DFT results

cubic Pb4OF6 (space group P-43m, cubic)
functional: r2SCAN meta-GGA
unit cell volume (Z = 1): 206.2 Å³

monoclinic ZnS2O7 (space group C2, monoclinic)
functional: HSE06 hybrid DFT
unit cell volume: 244.6 Å³
number of formula units Z: 2
volume per atom: 12.23 Å³

monoclinic Na2DyIO6 (space group P2_1/c, monoclinic)
functional: r2SCAN meta-GGA
unit cell volume: 251.6 Å³
number of formula units Z: 2

cubic PtBi2
functional: r2SCAN meta-GGA
unit cell volume (12 atoms): 310.2 Å³

FeSb2 (space group I4/mcm)
functional: DFT-LDA
unit cell volume: 230.6 Å³
number of formula units Z: 4
volume per atom: 19.21 Å³

tetragonal MgZn3S4 (space group I-42m, tetragonal)
functional: DFT (PBEsol)
unit cell volume: 320.7 Å³
number of formula units Z: 2

alpha-YSF (space group P4/nmm)
functional: r2SCAN meta-GGA
unit cell volume: 97.32 Å³
number of atoms in the cell: 6

monoclinic Mo2Pd (space group P2_1/m, monoclinic)
functional: r2SCAN meta-GGA
unit cell volume: 91.68 Å³
number of formula units Z: 2

Ca2MnIr3 (space group R-3m)
functional: r2SCAN meta-GGA
unit cell volume (hexagonal axes): 320.9 Å³
number of atoms in the cell: 18
volume per atom: 17.83 Å³

trigonal Er2SiBr2 (space group P-3m1, trigonal)
functional: r2SCAN+rVV10
unit cell volume: 138.2 Å³
number of formula units Z: 1

orthorhombic SiF4 (space group Fdd2, orthorhombic)
functional: rev-vdW-DF2
unit cell volume (40 atoms): 613.0 Å³

triclinic NbMoGe2Si2 (space group P1, triclinic)
functional: AM05
unit cell volume: 87.55 Å³
number of atoms in the cell: 6

monoclinic Hf3PtS4Te4 (space group P2/m, monoclinic)
functional: rVV10
unit cell volume: 323.7 Å³
number of atoms in the cell: 12

LuOI (space group P4/nmm)
functional: rev-vdW-DF2
unit cell volume: 136.3 Å³
number of atoms in the cell: 6
volume per atom: 22.71 Å³

Sr3YScAs4 (space group P-43n)
functional: r2SCAN meta-GGA
unit cell volume: 2115 Å³
number of atoms in the cell: 72
volume per atom: 29.38 Å³

Mo2S3Se (space group R3m)
functional: MACE-MPA-0+D3(BJ) (machine-learned potential)
unit cell volume (hexagonal axes): 327.6 Å³
number of formula units Z: 3

orthorhombic ordered MoAs0.5P0.5 (space group Imm2, orthorhombic)
functional: BEEF-vdW
unit cell volume (8 atoms): 124.3 Å³

tetragonal ordered Sn0.1Ge0.3Si0.6 (space group I-4m2, tetragonal)
functional: optB88-vdW
unit cell volume: 458.1 Å³
number of atoms in the cell: 20

CsSrNbSe4 (space group P21/m)
functional: r2SCAN+rVV10
unit cell volume (Z = 2): 475.9 Å³
volume per atom: 33.99 Å³

trigonal ordered Cd0.5Zn0.5S (space group P3m1, trigonal)
functional: DFT-LDA
unit cell volume: 255.5 Å³
number of atoms in the cell: 12

YInS3 (space group Cmc21)
functional: PET-OMat-S+D3(BJ) (machine-learned potential)
unit cell volume (20 atoms): 507.3 Å³

orthorhombic Fr5Br4Cl (space group Immm, orthorhombic)
functional: r2SCAN+rVV10
unit cell volume: 976.2 Å³
number of formula units Z: 2

tetragonal In3Ga2Al2N7 (space group I-4m2, tetragonal)
functional: DFT-LDA
unit cell volume (28 atoms): 350.1 Å³
volume per atom: 12.50 Å³

orthorhombic VMn2B4 (space group Immm, orthorhombic)
functional: r2SCAN meta-GGA
unit cell volume (Z = 2): 114.1 Å³

Ca2Sn3O8 (space group P63mc)
functional: r2SCAN meta-GGA
unit cell volume: 368.9 Å³
number of atoms in the cell: 26

Sc2TeSe (space group P-6m2)
functional: r2SCAN-L
unit cell volume: 92.06 Å³
number of formula units Z: 1

orthorhombic Cs2PbO3 (space group Cmc2_1, orthorhombic)
functional: DFT (PBE)
unit cell volume: 568.1 Å³
number of formula units Z: 4
volume per atom: 23.67 Å³

tetragonal Tl2Ag2SeS (space group I-4m2, tetragonal)
functional: MACE-MPA-0 (machine-learned potential)
unit cell volume (48 atoms): 1227 Å³
volume per atom: 25.57 Å³

monoclinic Ni2Cu3 (space group C2/m, monoclinic)
functional: SevenNet-0 (machine-learned potential)
unit cell volume (10 atoms): 113.1 Å³

orthorhombic In2Al3P3As2 (space group Imm2, orthorhombic)
functional: MACE-MPA-0 (machine-learned potential)
unit cell volume (20 atoms): 477.6 Å³

tetragonal TaMoN (space group P4/nmm, tetragonal)
functional: MACE-MPA-0 (machine-learned potential)
unit cell volume (Z = 2): 73.49 Å³
volume per atom: 12.25 Å³

tetragonal LaTiGe (space group P4/nmm, tetragonal)
functional: DFT (PBEsol)
unit cell volume: 133.8 Å³
number of atoms in the cell: 6